| crystal | space group | functional | result |
|---|---|---|---|
| CoNiP | #62 | r²SCAN | unscreened free-electron (Drude) plasma energy 2.31 eV; minimum principal-axis bare plasma energy ħω_p,min 2.26 eV; lowest plasmon frequency 22.38 eV; solar energy absorption of an opaque layer 46 %; visible transmittance T_vis at a film thickness of 10 nm 24 %; spectral width of the hyperbolic regime 0.00 eV |
| Mg2Ga9Sn | #123 | r²SCAN | unscreened free-electron (Drude) plasma energy 8.39 eV; minimum principal-axis bare plasma energy ħω_p,min 7.88 eV; lowest plasmon frequency 13.59 eV; plasmonic FOM (−Re ε/Im ε) at 633 nm 2.4; solar energy absorption of an opaque layer 10 %; visible transmittance T_vis at a film thickness of 10 nm 9 % |
| Pt5InGa | #123 | r²SCAN | unscreened free-electron (Drude) plasma energy 5.48 eV; minimum principal-axis bare plasma energy ħω_p,min 4.97 eV; lowest plasmon frequency 21.05 eV; plasmonic FOM (−Re ε/Im ε) at 633 nm 0.14; solar energy absorption of an opaque layer 35 %; visible transmittance T_vis at a film thickness of 10 nm 19 % |
| CaAu2SnGe | P4/nmm | r²SCAN | unscreened free-electron (Drude) plasma energy 5.54 eV; minimum principal-axis bare plasma energy ħω_p,min 5.42 eV; lowest plasmon frequency 12.72 eV; plasmonic FOM (−Re ε/Im ε) at 633 nm 0.08; solar energy absorption of an opaque layer 39 %; visible transmittance T_vis at a film thickness of 10 nm 33 % |
| La3MgZn8 | #160 | r²SCAN | unscreened free-electron (Drude) plasma energy 3.24 eV; minimum principal-axis bare plasma energy ħω_p,min 2.68 eV; lowest plasmon frequency 11.84 eV; plasmonic FOM (−Re ε/Im ε) at 633 nm 0.64; solar energy absorption of an opaque layer 29 %; visible transmittance T_vis at a film thickness of 10 nm 19 % |
| Y2Mg3Cu | #194 | r²SCAN | unscreened free-electron (Drude) plasma energy 3.14 eV; minimum principal-axis bare plasma energy ħω_p,min 2.73 eV; lowest plasmon frequency 11.49 eV; plasmonic FOM (−Re ε/Im ε) at 633 nm 0.71; solar energy absorption of an opaque layer 34 %; visible transmittance T_vis at a film thickness of 10 nm 42 % |
| Ba2Ag3GaAl4 | #115 | r²SCAN | unscreened free-electron (Drude) plasma energy 4.28 eV; minimum principal-axis bare plasma energy ħω_p,min 2.89 eV; lowest plasmon frequency 11.10 eV; plasmonic FOM (−Re ε/Im ε) at 633 nm 0.77; solar energy absorption of an opaque layer 36 %; visible transmittance T_vis at a film thickness of 10 nm 34 % |
| BaRhZn2Ge | #123 | r²SCAN | unscreened free-electron (Drude) plasma energy 3.34 eV; minimum principal-axis bare plasma energy ħω_p,min 3.02 eV; lowest plasmon frequency 12.19 eV; solar energy absorption of an opaque layer 56 %; visible transmittance T_vis at a film thickness of 10 nm 29 %; spectral width of the hyperbolic regime 0.00 eV |